Computed values

Task: estimate the DFT (r2SCAN) result for Co2 Ir1 Sb6 [P-31m, no. 162].
Answer: average atomic basin volume of cobalt from Bader analysis 13.6 Å3, average atomic basin volume of iridium from Bader analysis 22.5 Å3 and average atomic basin volume of antimony from Bader analysis 24.0 Å3